| compound | space group | method | colour parameter L* | a* | b* value | CIELAB chroma |
|---|---|---|---|---|---|---|
| hexagonal CaAgSi | #187 | r2SCAN meta-GGA | 77 | -1 | 2 | 2 |
| hexagonal La3CSb | #194 | r²SCAN+rVV10 | 68 | -1 | -3 | 3 |